Zn3RhCa2 (#166) by HSE06 hybrid DFT -> lowest zone-center optical phonon frequency (negative if imaginary) 94.40 cm^-1
HfAg2F6 (#14) by r2SCAN meta-GGA -> principal component of the electric field gradient at the silver site 3.28 ×10²¹ V/m², electric field gradient asymmetry η at the silver nucleus 0.70, principal component of the electric field gradient at the hafnium site 7.68 ×10²¹ V/m², electric field gradient asymmetry η at the hafnium nucleus 0.36, size of the Hf NMR quadrupolar coupling CQ 625 MHz, highest NQR transition frequency for Hf 132 MHz
Zn2Rb2AsP (#187) by r2SCAN+rVV10 -> mean net atomic charge of Rb from Bader analysis 0.75 e, mean net atomic charge of Zn from Bader analysis 0.41 e, mean net atomic charge of As from Bader analysis -1.10 e, mean net atomic charge of P from Bader analysis -1.20 e
TmMo2O7F (P2/c) by r2SCAN shifted to the HSE06 gap -> refractive index at 589 nm in a direction 9° from the a axis 2.09, refractive index nb at 589 nm 2.10, RI at 589 nm (close to the ab-plane normal) 2.12
Ga2InNi3 (#191) by r2SCAN meta-GGA -> Re εr at 633 nm wavelength -9.1, imaginary permittivity ε″ at 633 nm 16
In9YLa2 (#123) by r2SCAN meta-GGA -> bulk modulus B 56 GPa
WSnCu6S8 (#216) by PET-MAD-S 1.6 (machine-learned potential) -> modulus of rigidity (Hill average) 24.22 GPa, Hill Young's modulus EH 64.11 GPa, c11 81.87 GPa, c12 49.90 GPa, c44 32.00 GPa, max. Γ phonon freq. (computed cell) 433.9 cm^-1
Y4Pd2Ag (R-3m) by r2SCAN meta-GGA -> intraband plasma frequency 3.71 eV, root-mean-square Fermi velocity 4.53 ×10⁵ m/s, product of resistivity and mean free path 16.9 ×10⁻¹⁶ Ω m², minimum plasma energy ħω_p 3.63 eV, ωp,max 3.86 eV, ρλ along the most favorable axis 15.4 ×10⁻¹⁶ Ω m²
Cs2AgSnCl6 (I4/mmm) by r2SCAN+rVV10 -> unscreened Drude plasma energy 2.33 eV, lowest-energy plasmon 1.11 eV, threshold photon energy ħω_ib for interband absorption 1.97 eV, transparency window width above the plasmon energy 0.86 eV, percentage of solar radiation absorbed by an opaque slab 78 %, visible light transmission (VLT) through a 10 nm film 76 %
Pa2CrTlO8 (#65) by r2SCAN meta-GGA -> heat of formation -2.82 eV per atom
melt-quenched amorphous Ge8Si37Se55 (at.%) by r2SCAN+rVV10 (remark: a learned potential made the glass) -> material density 3.518 g/cm³, Young's modulus 25.115 GPa, mean coordination number (MCN) 2.873, average bond length 2.339 angstrom, formation energy E_f -0.267 eV per atom
D019 SnTi3 (#194) by optB88-vdW -> calculated bandgap energy 0.00 eV
Nb11Ta (Cmmm) by PET-OMat-S (machine-learned potential) -> heat of formation 0.00 eV per atom
Ag5Ba2Ge3 (#115) by r2SCAN meta-GGA -> orbital-resolved DOS at EF for Ba 5d (eV⁻¹ per Ba atom) 0.40, orbital-resolved DOS at EF for Ag 4d (eV⁻¹ per Ag atom) 0.048, orbital-resolved DOS at EF for Ge 4s (eV⁻¹ per Ge atom) 0.093, orbital-resolved DOS at EF for Ge 4p (eV⁻¹ per Ge atom) 0.42
Ru5NbZr2B2 (#127) by r2SCAN meta-GGA -> intraband plasma frequency 2.85 eV, root-mean-square Fermi velocity 4.00 ×10⁵ m/s, product of resistivity and mean free path 26.4 ×10⁻¹⁶ Ω m², minimum plasma energy ħω_p 2.80 eV, ωp,max 2.93 eV, ρλ along the most favorable axis 21.2 ×10⁻¹⁶ Ω m²
C10H14S2 (C2/c) by HSE06 hybrid DFT -> calculated bandgap energy 4.18 eV
Rb4Ge(P2Se6)2 (Pca21) by r2SCAN+rVV10 -> heat of formation -0.66 eV per atom
La7Bi2SbN2 (I4/mmm) by HSE06 hybrid DFT -> N(E) within ~0.4 eV of EF 0.593 states/eV per atom
ordered Ga0.5Al0.5P (#156), +1.2% shear strain between [1-100] and [0001] by r2SCAN meta-GGA (remark: without LO-TO splitting) -> highest phonon wavenumber at q = 0 (without LO–TO splitting) 443 cm^-1
V(110)/Gd2O3(110), coincidence cell 2 by r2SCAN+rVV10 (remark: this method failed a lab check: work of separation) -> interfacial work of separation 1.77 J/m^2
CaCrO4·H2O (#61) by r2SCAN meta-GGA -> heat of formation -2.03 eV per atom
n-butane (C4H10) by HSE06+D3 (remark: doubtful: two programs disagree under rVV10) -> V/N 7.7 A^3/atom
Rb2Yb2SbAs (P4mm) by r2SCAN+rVV10 -> average atomic basin volume of rubidium from Bader analysis 33.5 Å³, average atomic basin volume of ytterbium from Bader analysis 20.7 Å³, average atomic basin volume of antimony from Bader analysis 59.0 Å³, average atomic basin volume of arsenic from Bader analysis 51.6 Å³
paramontroseite vanadium dioxide (#62), chlorine substituting for oxygen (Cl_O) (site 1 of 2), 1 in 16 by MS-B86bl (remark: doubtful: it includes the strain energy of another functional's geometry) -> substitutional energy 2.28 eV
Zn3Ca4F14 (#189) by r2SCAN meta-GGA -> wavenumber of the most intense Raman band 203 cm^-1, percentage contribution of the strongest mode to the total integrated Raman intensity 18, scattering efficiency of the strongest Raman-active phonon 6.5 ×10⁻⁹ per cm per sr, total Raman scattering efficiency 36 ×10⁻⁹ per cm per sr, ⟨ε∞⟩ 2.37
amorphous Si3N4, Sc on Si's site, mean over sites by HSE06 hybrid DFT (remark: this method missed its lab check in oxides; a learned potential made the glass; only 1 of 6 sites gave a value) -> vertical defect level above Ev, charge state -1 to 0 0.63 eV, vertical charge transition level below the CBM, charge -1 to 0 3.85 eV
Rh2FeSe4 (#12) by r2SCAN meta-GGA -> principal component of the electric field gradient at the iron site 13.6 ×10²¹ V/m², electric field gradient asymmetry η at the iron nucleus 0.12, principal component of the electric field gradient at the rhodium site 2.97 ×10²¹ V/m², electric field gradient asymmetry η at the rhodium nucleus 0.13
CrBrF6 (#4) by r2SCAN+rVV10 -> E_above_hull 20 meV/atom, E_coh 3.34 eV per atom, D_calc 3.55 g/cm³
FrLaSe2O8 (#147) by r2SCAN meta-GGA -> bandgap (r2SCAN, SOC not included) 4.95 eV
YPtCuSi2 (I-4m2) by r2SCAN meta-GGA -> density of states at the Fermi energy including spin-orbit interaction 0.32 per eV per atom, spin-orbit-corrected cohesive energy E_coh 5.38 eV per atom
CrYNdN4 (#11) by r2SCAN meta-GGA -> effective mass of electrons 1.60 m₀
CrCo8 (I4/mmm) by PET-OMat-S (machine-learned potential) -> lowest zone-center optical phonon frequency (negative if imaginary) 169.3 cm^-1